First-principles data

Compound	Symmetry	Method	Density of states at the Fermi level [per eV per atom]
PtPdCaGe2	No. 129	r2SCAN	0.43
Mg6Rh5Bi	Immm	r2SCAN	0.30
Sn2AsSe	No. 141	r²SCAN+rVV10	0.35
NbAu2	P6/mmm	r2SCAN	0.27
Zn3CoSc4	No. 123	r2SCAN	0.59
In4Sr	No. 63	r2SCAN	0.49
ZrMg2N2	No. 164	r²SCAN+rVV10	0.24
AlCuLa	No. 14	r2SCAN	0.74
Ag2Pd3Se2	No. 12	r2SCAN	0.38
Al5PtNiSr	No. 44	r2SCAN	0.29
Ag4Mg3	No. 148	r2SCAN	0.26
Sn2InPt3Y3	No. 38	r2SCAN	0.35